At the PET-OMat-S (machine-learned potential) level, Ba2FeH6 (Fm-3m) (remark: without LO-TO splitting) shows a highest zone-center phonon frequency of 1572 cm-1.
According to r2SCAN+rVV10 with HSE06 band edges, the point defect V_Te in La2MgZnTe5 (Cmc2_1, No. 36) (site 4a at 0 0.29 0.02) (remark: further charges may be stable) has a zero phonon line (hole capture at charge +1) of 1.03 eV, a relaxation energy (hole capture at charge +1) of 0.30 eV, a mean phonon energy (hole capture at charge +1) of 16 meV, a lower bound on the Huang Rhys factor (hole capture at charge +1) of 18.6, a classical barrier to nonradiative capture (hole capture at charge +1) of 0.44 eV and an emission peak if radiative (hole capture at charge +1) of 0.73 eV.
At the r2SCAN meta-GGA level, BaZnO2 (P3121) shows a powder d of 3.24 pm/V, a largest d with pump and harmonic polarised alike of 4.69 pm/V and a Miller ratio of 0.136 pm/V.
According to r2SCAN with HSE06 band edges, the point defect C_N in Ba2ZnN2 (I4/mmm, No. 139) has a zero phonon line (hole capture at charge -1) of 0.93 eV, a relaxation energy (hole capture at charge -1) of 0.37 eV, a mean phonon energy (hole capture at charge -1) of 44 meV, a lower bound on the Huang Rhys factor (hole capture at charge -1) of 8.3 and an emission peak if radiative (hole capture at charge -1) of 0.56 eV.
According to r2SCAN+U, a neutral Ba vacancy in Ba3NiIr2O9 (P63/mmc) (site 2b at 0 0 0.25, Ba-rich) has a unrelaxed formation energy of 7.94 eV and a change of net moment of 2 μB.
According to r2SCAN meta-GGA, LiTaTe3O12 (P1, No. 1) has a nearest neighbours (Te–O) of 1.87 Å, a nearest neighbours (Ta–O) of 1.93 Å and a nearest neighbours (Li–O) of 1.96 Å.
According to MS-B86bl, LaHfPt2Ge2 (P-3m1, No. 164) has a density of states within about 0.2 eV of the Fermi level of 0.457 states/eV per atom.
At the r2SCAN meta-GGA level, the KMg2Au3 (221) surface (Cmcm, No. 63) (remark: perhaps lowered by a distortion) shows a surface energy of 0.58 J/m2.
At the DFT (PBEsol) level, Ba4AgAuO6 (Cmcm, No. 63) (at 15 GPa) shows a hole mass (harmonic mean over directions) of 0.580 m_e.
At the HSE06+SOC level, holes in BaGeB2S6 (P1) shows a Seebeck coefficient at 300 K (doping 1e+18 per cm³) of 706 μV/K, a Seebeck coefficient at 300 K (doping 1e+19 per cm³) of 508 μV/K, a Seebeck coefficient at 300 K (doping 1e+20 per cm³) of 311 μV/K and a Seebeck coefficient at 300 K (doping 1e+21 per cm³) of 126 μV/K.
According to HSE06 hybrid DFT, Fr2PdP2 (Cmcm, No. 63) has a computed band gap of 1.41 eV.
According to r2SCAN meta-GGA, BaHfN2 (I-42d) has a bulk modulus of 90 GPa.
At the r2SCAN+DMFT at 600 K with U = 5.4 eV, J = 0.7 eV and a fixed double counting, paramagnetic level, Mn5B3 (I4/mcm, No. 140) (u: 5.4, j: 0.7, double counting: fixed, bands: r2scan, kelvin: 600) shows a paramagnet's gap by DMFT of 0.0 eV, a paramagnet's largest lasting local moment along one axis by DMFT of 0.70 μB and a largest instantaneous local moment along one axis by DMFT of 2.01 μB.
According to r2SCAN+rVV10, hexagonal tungsten diboride (10-12)/hexagonal magnesium telluride (10-10) (remark: this method failed a lab check: work of separation) has a work of separation of 1.35 J/m².
At the r2SCAN+U level, Rb3MnO4 (C2) shows a net magnetic moment of 0.25 μB/atom.
At the DFT (PBEsol) level, CuGe2O5 (P-1, No. 2) shows a volume of 10.3 Å³/atom.
At the DFT (PBEsol) level, TaV3CN3 (P4mm, No. 99) shows a volume of 9.2 Å³/atom.
At the r2SCAN meta-GGA level, EuRh2Ge2 (I4/mmm, No. 139) shows an elastic constant (C11) of 202 GPa, an elastic constant (C12) of 85.3 GPa, an elastic constant (C13) of 66.6 GPa, an elastic constant (C33) of 143 GPa, an elastic constant (C44) of 67.9 GPa and an elastic constant (C66) of 93.0 GPa.
According to r2SCAN meta-GGA, CoMnGaCrN4 (P4/nmm, No. 129) has a volume of 8.8 Å³/atom.
According to r2SCAN meta-GGA, Sr2Pd2Ga (Immm, No. 71) has a states at the Fermi level per eV per atom of its element (Sr 4d) of 0.34, a states at the Fermi level per eV per atom of its element (Pd 4d) of 0.18, a states at the Fermi level per eV per atom of its element (Ga 4s) of 0.037 and a states at the Fermi level per eV per atom of its element (Ga 4p) of 0.73.
At the DFT (PBEsol) level, Ba2YZrO6 (C2/m) (at 10 GPa) shows a volume of 14.5 Å³/atom.
At the r2SCAN meta-GGA level, HfTiZn (P4/mmm, No. 123) shows a unscreened plasma energy of free electrons of 3.70 eV, a least unscreened plasma energy over polarisations of 2.69 eV, a lowest plasmon of 16.06 eV, a sunlight absorbed by an opaque piece of 45 %, a daylight through a 10 nm film of 17 % and a width of hyperbolic range of 0.00 eV.
According to r2SCAN meta-GGA, BaNiGe (Pnma, No. 62) has a nearest neighbours (Ni–Ge) of 2.30 Å and a nearest neighbours (Ba–Ni) of 3.14 Å.
At the r2SCAN meta-GGA level, the Ac2B15 (10-11) surface (R-3m, No. 166) shows a work function of 3.97 eV.